{"formula": "Ga4Al2As3Bi3", "sg": "No. 156", "xc": "DFT (PBEsol)", "cell volume V (12 atoms) [Å³]": 325.3}
{"formula": "ScPd7Ge2", "sg": "No. 139", "xc": "r2SCAN meta-GGA", "cell volume V (20 atoms) [Å³]": 322.0}
{"formula": "Hf2CSn", "sg": "No. 166", "xc": "vdW-DF2", "cell volume V (hexagonal axes, 12 atoms) [Å³]": 225.9, "volume per atom [Å³]": 18.83}
{"formula": "Sc9O3N7", "sg": "No. 8", "xc": "r2SCAN meta-GGA", "cell volume V (Z = 2) [Å³]": 447.6}
{"formula": "BaPbZrSnO6", "sg": "No. 216", "xc": "PET-OMAD-S (machine-learned potential)", "cell volume V (Z = 4) [Å³]": 562.2, "volume per atom [Å³]": 14.06}
{"formula": "Ir6Pt", "sg": "No. 166", "xc": "PET-OMat-S (machine-learned potential)", "cell volume V (hexagonal axes, Z = 3) [Å³]": 307.9}
{"formula": "TaSb", "sg": "No. 198", "xc": "DFT (PBEsol)", "cell volume V [Å³]": 155.8, "number of atoms in the cell": 8}
{"formula": "ZnSnF4", "sg": "No. 1", "xc": "r2SCAN meta-GGA", "cell volume V [Å³]": 174.8, "number of formula units Z": 2}
{"formula": "perovskite GdVO3", "xc": "r2SCAN meta-GGA", "cell volume V [Å³]": 229.8, "number of atoms in the cell": 20, "volume per atom [Å³]": 11.49}
{"formula": "WMo7", "sg": "No. 123", "xc": "r2SCAN meta-GGA", "cell volume V [Å³]": 125.3, "number of atoms in the cell": 8}
{"formula": "RaSr2S3", "sg": "No. 164", "xc": "HSE06 hybrid DFT", "cell volume V (6 atoms) [Å³]": 180.8}
{"formula": "FrHgCu2S2", "sg": "C2/m", "xc": "BEEF-vdW", "cell volume V (Z = 2) [Å³]": 383.5}
{"formula": "SrPd5", "sg": "P6/mmm", "xc": "r²SCAN+SOC", "cell volume V [Å³]": 111.3, "number of formula units Z": 1}
{"formula": "Hf2ZrN2", "sg": "No. 166", "xc": "DFT-LDA", "cell volume V (hexagonal axes, Z = 3) [Å³]": 202.5}
{"formula": "BAlSb2", "sg": "No. 160", "xc": "DFT (PBE)", "cell volume V (hexagonal axes, 12 atoms) [Å³]": 289.7, "volume per atom [Å³]": 24.14}
{"formula": "LaScS3", "sg": "Pnma", "xc": "DFT (PBEsol)", "cell volume V [Å³]": 439.7, "number of atoms in the cell": 20, "volume per atom [Å³]": 21.99}
{"formula": "ScAl2GaO6", "sg": "No. 146", "xc": "SevenNet-0 (machine-learned potential)", "cell volume V (hexagonal axes, Z = 3) [Å³]": 295.1}
{"formula": "Co2CuGe3", "sg": "No. 14", "xc": "r2SCAN meta-GGA", "cell volume V [Å³]": 322.3, "number of formula units Z": 4, "volume per atom [Å³]": 13.43}
{"formula": "Li3Ga2", "sg": "No. 166", "xc": "MACE-MPA-0 (machine-learned potential)", "cell volume V (hexagonal axes, 15 atoms) [Å³]": 227.0}
{"formula": "HfTiO4 (hafnium titanate)", "sg": "No. 109", "xc": "MACE-MPA-0 (machine-learned potential)", "cell volume V [Å³]": 280.3, "number of atoms in the cell": 24}
{"formula": "C6H8As2", "sg": "No. 14", "xc": "rVV10", "cell volume V (32 atoms) [Å³]": 346.6}
{"formula": "Ta2AgBr12", "sg": "No. 2", "xc": "DFT-LDA", "cell volume V (15 atoms) [Å³]": 404.2, "volume per atom [Å³]": 26.95}
{"formula": "Hg2SiSe4", "sg": "No. 88", "xc": "r²SCAN+rVV10", "cell volume V (Z = 4) [Å³]": 851.5, "volume per atom [Å³]": 30.41}
{"formula": "W(NH3)O3", "sg": "No. 7", "xc": "r²SCAN+rVV10", "cell volume V [Å³]": 150.7, "number of formula units Z": 2}
{"formula": "TaVN2", "sg": "Imm2", "xc": "MACE-MPA-0 (machine-learned potential)", "cell volume V [Å³]": 79.72, "number of atoms in the cell": 8}
{"formula": "α-zinc thioaluminate", "xc": "PET-OMat-S+D3(BJ) (machine-learned potential)", "cell volume V [Å³]": 990.7, "number of formula units Z": 8, "volume per atom [Å³]": 17.69}
{"formula": "Ca3SnTe4", "sg": "No. 123", "xc": "DFT (PBEsol)", "cell volume V (Z = 1) [Å³]": 250.3, "volume per atom [Å³]": 31.29}
{"formula": "TiSiO4 (titanium orthosilicate)", "sg": "No. 109", "xc": "MACE-MPA-0 (machine-learned potential)", "cell volume V [Å³]": 223.5, "number of formula units Z": 4}
{"formula": "Zr4Ni5Ag3Sn4", "sg": "No. 215", "xc": "PET-OMat-S (machine-learned potential)", "cell volume V (16 atoms) [Å³]": 275.9}
{"formula": "MgYIr2Ga2", "sg": "No. 164", "xc": "HSE06 hybrid DFT", "cell volume V (6 atoms) [Å³]": 105.2}
{"formula": "MnS2", "sg": "Fmm2", "xc": "vdW-DF-cx", "cell volume V (12 atoms) [Å³]": 189.6}
{"formula": "LiLuI3", "sg": "No. 182", "xc": "r²SCAN+rVV10", "cell volume V [Å³]": 321.8, "number of atoms in the cell": 10}